With r²SCAN with spin–orbit coupling, we obtain for n-type carriers in scheelite-type WBaO₄ [I4₁/a] a thermopower at 900 K for a doping level of 1e+18 cm⁻³ of -831 μV K⁻¹, a thermopower at 900 K for a doping level of 1e+19 cm⁻³ of -632 μV K⁻¹, a thermopower at 900 K for a doping level of 1e+20 cm⁻³ of -434 μV K⁻¹ and a thermopower at 900 K for a doping level of 1e+21 cm⁻³ of -236 μV K⁻¹.